Simulation summary

Task: estimate the HSE06 + SOC result for n-type carriers in La2AuP2O (No. 12).
Answer: maximum power factor divided by relaxation time at room temperature 12 ×10¹⁰ W/(m K² s), maximum power factor divided by relaxation time at 600 K 30 ×10¹⁰ W/(m K² s) and maximum power factor divided by relaxation time at 900 K 42 ×10¹⁰ W/(m K² s)